{"compound": "BaAlBO₃F₂", "space_group": "P6̄2c", "system": "aluminum vacancy defect (Vac_Al), in the growth that favours it most", "method": "r2SCAN with HSE06 band edges", "defect formation energy at mid-gap [eV]": 1.87}
{"compound": "magnesium copper phosphide MgCuP", "space_group": "Pnma", "system": "oxygen replacing phosphorus (O_P), in the growth that favours it most", "method": "r2SCAN with HSE06 band edges", "defect formation energy at mid-gap [eV]": 3.05}
{"compound": "Al₂MgSiN₄", "space_group": "I4̄2m", "system": "scandium replacing magnesium (Sc_Mg), in the growth that favours it most", "method": "r2SCAN with HSE06 band edges", "remark": "further charges may be stable", "defect formation energy at mid-gap [eV]": 0.02}
{"compound": "4H-SiC", "system": "fluorine in an interstitial position (Fᵢ), in the growth that favours it most", "method": "r2SCAN with HSE06 band edges", "defect formation energy at mid-gap [eV]": 5.17}
{"compound": "zinc blende InP", "space_group": "F4̄3m", "system": "arsenic replacing phosphorus (As_P), in the growth that favours it most", "method": "r2SCAN+rVV10 with HSE06 band edges", "defect formation energy at mid-gap [eV]": 0.02}
{"compound": "kesterite SnZnAg₂S₄", "system": "aluminum replacing tin (Al_Sn), in the growth that favours it most", "method": "r2SCAN with HSE06 band edges", "defect formation energy at mid-gap [eV]": 0.34}
{"compound": "BiBaSe₂F", "space_group": "P4/nmm", "system": "selenium vacancy defect (Vac_Se), site 2c at 0.25 0.25 0.8, in the growth that favours it most", "method": "r2SCAN+rVV10 with HSE06 band edges", "remark": "further charges may be stable; By its imaginary polar vibration the perfect crystal would distort at 0 K, and these numbers are for the undistorted form", "defect formation energy at mid-gap [eV]": -0.71}
{"compound": "Ga₄As₃P", "space_group": "P4̄3m", "system": "arsenic-on-gallium antisite (As_Ga), in the growth that favours it most", "method": "r2SCAN with HSE06 band edges", "remark": "further charges may be stable", "defect formation energy at mid-gap [eV]": 1.75}